Calculated properties

Task: estimate the DFT-HSE06 result for Zr2N2Po (P63/mmc).
Answer: ΔH_f -1.44 eV atom⁻¹

Task: estimate the r²SCAN+U result for chenite (Pb4Cu(SO4)2(OH)6).
Answer: ΔH_f -1.39 eV atom⁻¹

Q: What does r²SCAN+U give for trigonal SrNpTiO6 (P-31c)?
A: The ΔH_f is -3.20 eV atom⁻¹.

Task: estimate the DFT-PBEsol result for tetragonal CaHg2Zn2Se5 (I-4m2).
Answer: ΔH_f -0.65 eV atom⁻¹

Q: What does HSE06+D3 give for TlYSe2 (Fd-3m)?
A: The ΔH_f is -1.55 eV atom⁻¹.

Q: What does DFT-PBEsol give for Mo4N3H (P63/mmc)?
A: The ΔH_f is -0.41 eV atom⁻¹.

Task: estimate the DFT-r2SCAN result for tetragonal Mg3Bi (I4/mmm).
Answer: ΔH_f -0.09 eV atom⁻¹

Task: estimate the r²SCAN+rVV10 result for rhombohedral (S8)3(AsI3) (R3m).
Answer: ΔH_f -0.03 eV atom⁻¹

Q: What does DFT-r2SCAN give for rhombohedral Sr3Ag2Ga7 (R-3m)?
A: The ΔH_f is -0.38 eV atom⁻¹.

Q: What does PET-OMat-S (machine-learned potential) give for trigonal NiPt4Al5 (P3m1)?
A: The ΔH_f is -0.47 eV atom⁻¹.

Q: What does r²SCAN+rVV10 give for a statistically disordered mixed crystal of SnSe1.259Te0.741 (P-3m1)?
A: The ΔH_f is -0.32 eV atom⁻¹.

Task: estimate the DFT-r2SCAN result for tetragonal YPd15Sn4 (P4/mmm).
Answer: ΔH_f -0.57 eV atom⁻¹

Task: estimate the r²SCAN-L result for NaGaO2 (R-3m).
Answer: ΔH_f -1.66 eV atom⁻¹

Task: estimate the r²SCAN+rVV10 result for tetragonal Dy5S4F7 (I4/mmm).
Answer: ΔH_f -3.66 eV atom⁻¹

Q: What does DFT-r2SCAN give for hexagonal LiMg(NH3)2(BH4)3 (P6_3/m)?
A: The ΔH_f is -0.35 eV atom⁻¹.

Task: estimate the DFT-r2SCAN result for orthorhombic CaLa5Ga6 (Cmmm).
Answer: ΔH_f -0.60 eV atom⁻¹

Task: estimate the DFT-r2SCAN result for orthorhombic Ba3Sr9Bi4Br12 (Pmmm).
Answer: ΔH_f -1.97 eV atom⁻¹

Task: estimate the DFT-r2SCAN result for tetragonal Ta2Sn (I4/mmm).
Answer: ΔH_f -0.03 eV atom⁻¹

Q: What does r²SCAN+rVV10 give for tetragonal KLi2PSe4 (I-42m)?
A: The ΔH_f is -0.97 eV atom⁻¹.

Task: estimate the DFT-r2SCAN result for tetragonal CaNi2P2 (I4/mmm).
Answer: ΔH_f -0.93 eV atom⁻¹

Task: estimate the LAK result for tetragonal Zr4TaN4 (I4/m) (remark: doubtful: it includes the strain energy of another functional's geometry).
Answer: ΔH_f -1.56 eV atom⁻¹

Task: estimate the DFT-r2SCAN result for tetragonal Pb2Si3C4Ge (I-4m2).
Answer: ΔH_f 0.66 eV atom⁻¹

Task: estimate the DFT-HSE06 result for Co2MnAl4 (I4mm) (remark: not the ground state; doubtful).
Answer: ΔH_f 0.22 eV atom⁻¹

Task: estimate the r²SCAN+rVV10 result for Li2MgBr4 (Fmmm).
Answer: ΔH_f -1.70 eV atom⁻¹